Computed values

r2SCAN+rVV10 run on CaThCl6 in #148 finished: EFG Vzz (Ca) = -0.116 ×10²¹ V/m², EFG asymmetry parameter η at the Ca site = 0.00, Ca quadrupolar coupling constant CQ (absolute value) = 0.115 MHz, highest NQR transition frequency for Ca = 0.025 MHz, EFG Vzz (Th) = -3.09 ×10²¹ V/m², EFG asymmetry parameter η at the Th site = 0.00
r2SCAN meta-GGA run on Ca2(O2)Cl3 in #12 finished: EFG Vzz (Ca) = 2.87 ×10²¹ V/m², EFG asymmetry parameter η at the Ca site = 0.50, Ca quadrupolar coupling constant CQ (absolute value) = 2.83 MHz, highest NQR transition frequency for Ca = 0.591 MHz, EFG Vzz (O) = 22.0 ×10²¹ V/m², EFG asymmetry parameter η at the O site = 0.99
r2SCAN+rVV10 run on Tl4SnSe4 in #14 finished: EFG Vzz (Sn) = -1.36 ×10²¹ V/m², EFG asymmetry parameter η at the Sn site = 0.83
r2SCAN meta-GGA run on PdPtCu in #107 finished: EFG Vzz (Pd) = -0.43 ×10²¹ V/m², EFG asymmetry parameter η at the Pd site = 0.00, Pd quadrupolar coupling constant CQ (absolute value) = 6.83 MHz, highest NQR transition frequency for Pd = 2.05 MHz, EFG Vzz (Cu) = -0.77 ×10²¹ V/m², EFG asymmetry parameter η at the Cu site = 0.00
r2SCAN meta-GGA run on Sr3Ga2Al in #14 finished: EFG Vzz (Al) = 1.57 ×10²¹ V/m², EFG asymmetry parameter η at the Al site = 0.45, Al quadrupolar coupling constant CQ (absolute value) = 5.55 MHz, highest NQR transition frequency for Al = 1.61 MHz
r2SCAN+rVV10 run on Hf2TaTe6 in #12 finished: EFG Vzz (Hf) = -13.1 ×10²¹ V/m², EFG asymmetry parameter η at the Hf site = 0.18, Hf quadrupolar coupling constant CQ (absolute value) = 1064 MHz, highest NQR transition frequency for Hf = 227 MHz, EFG Vzz (Ta) = -17.2 ×10²¹ V/m², EFG asymmetry parameter η at the Ta site = 0.41
r2SCAN meta-GGA run on Ti2Zn2In in Cmmm finished: EFG Vzz (Ti) = -3.96 ×10²¹ V/m², EFG asymmetry parameter η at the Ti site = 0.55, Ti quadrupolar coupling constant CQ (absolute value) = 23.7 MHz, highest NQR transition frequency for Ti = 4.91 MHz, EFG Vzz (Zn) = 3.80 ×10²¹ V/m², EFG asymmetry parameter η at the Zn site = 0.70
r2SCAN meta-GGA run on Cs4PdGe2O7 in #2 finished: EFG Vzz (Ge) = -10.8 ×10²¹ V/m², EFG asymmetry parameter η at the Ge site = 0.43, Ge quadrupolar coupling constant CQ (absolute value) = 51.0 MHz, highest NQR transition frequency for Ge = 8.37 MHz
r2SCAN+rVV10 run on C9H11NOS in P-1 finished: EFG Vzz (O) = 16.7 ×10²¹ V/m², EFG asymmetry parameter η at the O site = 0.40, O quadrupolar coupling constant CQ (absolute value) = 10.3 MHz, highest NQR transition frequency for O = 3.00 MHz, EFG Vzz (N) = -7.59 ×10²¹ V/m², EFG asymmetry parameter η at the N site = 0.38
r2SCAN meta-GGA run on YPdIn2 in #63 finished: EFG Vzz (In) = 7.81 ×10²¹ V/m², EFG asymmetry parameter η at the In site = 0.06, In quadrupolar coupling constant CQ (absolute value) = 146 MHz, highest NQR transition frequency for In = 24.3 MHz
r2SCAN+rVV10 run on CaFe(NO)(CN)5·4H2O in P-1 finished: EFG Vzz (Ca) = -1.01 ×10²¹ V/m², EFG asymmetry parameter η at the Ca site = 0.40, Ca quadrupolar coupling constant CQ (absolute value) = 0.999 MHz, highest NQR transition frequency for Ca = 0.211 MHz, EFG Vzz (Fe) = 8.64 ×10²¹ V/m², EFG asymmetry parameter η at the Fe site = 0.08
r2SCAN meta-GGA run on SrLaRh2N2 in #115 finished: EFG Vzz (Sr) = -3.35 ×10²¹ V/m², EFG asymmetry parameter η at the Sr site = 0.00, Sr quadrupolar coupling constant CQ (absolute value) = 24.7 MHz, highest NQR transition frequency for Sr = 4.12 MHz, EFG Vzz (La) = -5.70 ×10²¹ V/m², EFG asymmetry parameter η at the La site = 0.00
r2SCAN+rVV10 run on Cs2RaBr4 in I-42d finished: EFG Vzz (Cs) = -2.72 ×10²¹ V/m², EFG asymmetry parameter η at the Cs site = 0.88, Cs quadrupolar coupling constant CQ (absolute value) = 0.226 MHz, highest NQR transition frequency for Cs = 0.044 MHz, EFG Vzz (Ra) = 9.86 ×10²¹ V/m², EFG asymmetry parameter η at the Ra site = 0.00
r2SCAN meta-GGA run on EuZr(BO3)2 in R-3 finished: EFG Vzz (Eu) = -4.12 ×10²¹ V/m², EFG asymmetry parameter η at the Eu site = 0.00, Eu quadrupolar coupling constant CQ (absolute value) = 89.9 MHz, highest NQR transition frequency for Eu = 27.0 MHz, EFG Vzz (Zr) = -1.95 ×10²¹ V/m², EFG asymmetry parameter η at the Zr site = 0.00
r2SCAN meta-GGA run on ZrFe2GeC in #63 finished: EFG Vzz (Ge) = 5.51 ×10²¹ V/m², EFG asymmetry parameter η at the Ge site = 0.52, Ge quadrupolar coupling constant CQ (absolute value) = 26.1 MHz, highest NQR transition frequency for Ge = 4.25 MHz, EFG Vzz (C) = -2.35 ×10²¹ V/m², EFG asymmetry parameter η at the C site = 0.29
r2SCAN meta-GGA run on Ca2IrCuN in P4/mmm finished: EFG Vzz (Ca) = -4.15 ×10²¹ V/m², EFG asymmetry parameter η at the Ca site = 0.66, Ca quadrupolar coupling constant CQ (absolute value) = 4.10 MHz, highest NQR transition frequency for Ca = 0.837 MHz, EFG Vzz (Cu) = -0.62 ×10²¹ V/m², EFG asymmetry parameter η at the Cu site = 0.00
r2SCAN meta-GGA run on CeCuSi in #194 finished: EFG Vzz (Cu) = 8.05 ×10²¹ V/m², EFG asymmetry parameter η at the Cu site = 0.00, Cu quadrupolar coupling constant CQ (absolute value) = 42.8 MHz, highest NQR transition frequency for Cu = 21.4 MHz, EFG Vzz (Si) = -0.65 ×10²¹ V/m², EFG asymmetry parameter η at the Si site = 0.00
r2SCAN+rVV10 run on AgTaO(SeO3)2 in #63 finished: EFG Vzz (Ag) = 13.0 ×10²¹ V/m², EFG asymmetry parameter η at the Ag site = 0.16, EFG Vzz (Ta) = -30.6 ×10²¹ V/m², EFG asymmetry parameter η at the Ta site = 0.03, Ta quadrupolar coupling constant CQ (absolute value) = 2347 MHz, highest NQR transition frequency for Ta = 503 MHz
r2SCAN+rVV10 run on SrUO2(TeO3)2 in #12 finished: EFG Vzz (Te) = -51.1 ×10²¹ V/m², EFG asymmetry parameter η at the Te site = 0.27
r2SCAN+rVV10 run on KTl2CdBr5 in #36 finished: EFG Vzz (K) = -2.80 ×10²¹ V/m², EFG asymmetry parameter η at the K site = 0.67, K quadrupolar coupling constant CQ (absolute value) = 4.08 MHz, highest NQR transition frequency for K = 2.18 MHz, EFG Vzz (Cd) = -2.99 ×10²¹ V/m², EFG asymmetry parameter η at the Cd site = 0.85
r2SCAN meta-GGA run on Mn2SiB2 in #65 finished: EFG Vzz (Mn) = 2.96 ×10²¹ V/m², EFG asymmetry parameter η at the Mn site = 0.30, Mn quadrupolar coupling constant CQ (absolute value) = 23.6 MHz, highest NQR transition frequency for Mn = 6.97 MHz, EFG Vzz (Si) = -1.65 ×10²¹ V/m², EFG asymmetry parameter η at the Si site = 0.21
r2SCAN+rVV10 run on C6H6BrN5 in P21 finished: EFG Vzz (Br) = -7.40 ×10²¹ V/m², EFG asymmetry parameter η at the Br site = 0.23, Br quadrupolar coupling constant CQ (absolute value) = 55.2 MHz, highest NQR transition frequency for Br = 27.8 MHz
r2SCAN meta-GGA run on Cu2GaSe3 in Cc finished: EFG Vzz (Ga) = -2.41 ×10²¹ V/m², EFG asymmetry parameter η at the Ga site = 0.85, Ga quadrupolar coupling constant CQ (absolute value) = 9.95 MHz, highest NQR transition frequency for Ga = 5.54 MHz
r2SCAN meta-GGA run on LaMg2Al in #63 finished: EFG Vzz (La) = 7.98 ×10²¹ V/m², EFG asymmetry parameter η at the La site = 0.78, La quadrupolar coupling constant CQ (absolute value) = 39.8 MHz, highest NQR transition frequency for La = 7.96 MHz, EFG Vzz (Mg) = -0.43 ×10²¹ V/m², EFG asymmetry parameter η at the Mg site = 0.53
r2SCAN meta-GGA run on SrSb2O6 in #193 finished: EFG Vzz (Sr) = -5.16 ×10²¹ V/m², EFG asymmetry parameter η at the Sr site = 0.00, Sr quadrupolar coupling constant CQ (absolute value) = 38.0 MHz, highest NQR transition frequency for Sr = 6.34 MHz, EFG Vzz (Sb) = 3.95 ×10²¹ V/m², EFG asymmetry parameter η at the Sb site = 0.00
r2SCAN+rVV10 run on (H3O)NO3·2H2O in #19 finished: EFG Vzz (N) = 0.30 ×10²¹ V/m², EFG asymmetry parameter η at the N site = 0.87, N quadrupolar coupling constant CQ (absolute value) = 0.146 MHz, highest NQR transition frequency for N = 0.141 MHz
r2SCAN meta-GGA run on Y2MnRuSi2 in P-4m2 finished: EFG Vzz (Y) = -2.97 ×10²¹ V/m², EFG asymmetry parameter η at the Y site = 0.41, EFG Vzz (Mn) = 1.65 ×10²¹ V/m², EFG asymmetry parameter η at the Mn site = 0.00, Mn quadrupolar coupling constant CQ (absolute value) = 13.2 MHz, highest NQR transition frequency for Mn = 3.95 MHz
r2SCAN meta-GGA run on Sc12InAl3 in P4/mmm finished: EFG Vzz (In) = 1.28 ×10²¹ V/m², EFG asymmetry parameter η at the In site = 0.00, In quadrupolar coupling constant CQ (absolute value) = 24.0 MHz, highest NQR transition frequency for In = 4.00 MHz
r2SCAN meta-GGA run on LaCo2Zn5 in Immm finished: EFG Vzz (La) = 9.54 ×10²¹ V/m², EFG asymmetry parameter η at the La site = 0.52, La quadrupolar coupling constant CQ (absolute value) = 47.5 MHz, highest NQR transition frequency for La = 9.89 MHz, EFG Vzz (Co) = 2.43 ×10²¹ V/m², EFG asymmetry parameter η at the Co site = 0.57
r2SCAN+U run on RbCaUCl6 in #163 finished: EFG Vzz (Rb) = -0.175 ×10²¹ V/m², EFG asymmetry parameter η at the Rb site = 0.00, Rb quadrupolar coupling constant CQ (absolute value) = 0.566 MHz, highest NQR transition frequency for Rb = 0.283 MHz, EFG Vzz (Ca) = 0.193 ×10²¹ V/m², EFG asymmetry parameter η at the Ca site = 0.00
r2SCAN+rVV10 run on C12H16CuN4O4 in #14 finished: EFG Vzz (Cu) = -14.9 ×10²¹ V/m², EFG asymmetry parameter η at the Cu site = 0.14, Cu quadrupolar coupling constant CQ (absolute value) = 79.0 MHz, highest NQR transition frequency for Cu = 39.7 MHz
r2SCAN meta-GGA run on GaIrS in Pmn21 finished: EFG Vzz (Ga) = -16.6 ×10²¹ V/m², EFG asymmetry parameter η at the Ga site = 0.10, Ga quadrupolar coupling constant CQ (absolute value) = 68.5 MHz, highest NQR transition frequency for Ga = 34.3 MHz, EFG Vzz (S) = -8.85 ×10²¹ V/m², EFG asymmetry parameter η at the S site = 0.16